Calculated properties

BaNi₂Sb₂ (space group C2/m) / r2SCAN meta-GGA / plasma frequency: 3.62 eV / rms Fermi velocity: 4.25 ×10⁵ m/s / resistivity times mean free path: 16.6 ×10⁻¹⁶ Ω m² / lowest plasma frequency: 2.98 eV / highest plasma frequency: 4.10 eV / resistivity times mean free path along best axis: 13.2 ×10⁻¹⁶ Ω m²
CrPd₂Pt₅ (space group I4/mmm) / r2SCAN meta-GGA / plasma frequency: 4.55 eV / rms Fermi velocity: 2.97 ×10⁵ m/s / resistivity times mean free path: 8.33 ×10⁻¹⁶ Ω m² / lowest plasma frequency: 3.79 eV / highest plasma frequency: 4.89 eV / resistivity times mean free path along best axis: 7.38 ×10⁻¹⁶ Ω m²
Pt₂Ag₃Au₄ (space group C2/m) / r2SCAN meta-GGA / plasma frequency: 5.66 eV / rms Fermi velocity: 8.71 ×10⁵ m/s / resistivity times mean free path: 14.1 ×10⁻¹⁶ Ω m² / lowest plasma frequency: 5.35 eV / highest plasma frequency: 6.10 eV / resistivity times mean free path along best axis: 12.5 ×10⁻¹⁶ Ω m²
BaPt₂GaGe (space group I4mm) / r2SCAN meta-GGA / plasma frequency: 5.07 eV / rms Fermi velocity: 6.77 ×10⁵ m/s / resistivity times mean free path: 14.0 ×10⁻¹⁶ Ω m² / lowest plasma frequency: 4.11 eV / highest plasma frequency: 5.49 eV / resistivity times mean free path along best axis: 11.6 ×10⁻¹⁶ Ω m²
paolovite (Pd₂Sn) / r2SCAN meta-GGA / plasma frequency: 4.93 eV / rms Fermi velocity: 6.55 ×10⁵ m/s / resistivity times mean free path: 14.3 ×10⁻¹⁶ Ω m² / lowest plasma frequency: 4.38 eV / highest plasma frequency: 5.41 eV / resistivity times mean free path along best axis: 12.2 ×10⁻¹⁶ Ω m²
alpha-zirconium (space group P6₃/mmc) / r2SCAN meta-GGA / plasma frequency: 4.02 eV / rms Fermi velocity: 4.43 ×10⁵ m/s / resistivity times mean free path: 14.6 ×10⁻¹⁶ Ω m² / lowest plasma frequency: 3.95 eV / highest plasma frequency: 4.15 eV / resistivity times mean free path along best axis: 12.3 ×10⁻¹⁶ Ω m²
RuRh2Pt2 (space group Immm) / r2SCAN meta-GGA / plasma frequency: 7.10 eV / rms Fermi velocity: 4.67 ×10⁵ m/s / resistivity times mean free path: 5.02 ×10⁻¹⁶ Ω m² / lowest plasma frequency: 6.47 eV / highest plasma frequency: 7.75 eV / resistivity times mean free path along best axis: 4.24 ×10⁻¹⁶ Ω m²
SrPd₇Bi₂P₂ (space group C2/m) / r2SCAN meta-GGA / plasma frequency: 3.70 eV / rms Fermi velocity: 5.08 ×10⁵ m/s / resistivity times mean free path: 19.5 ×10⁻¹⁶ Ω m² / lowest plasma frequency: 2.78 eV / highest plasma frequency: 4.31 eV / resistivity times mean free path along best axis: 14.6 ×10⁻¹⁶ Ω m²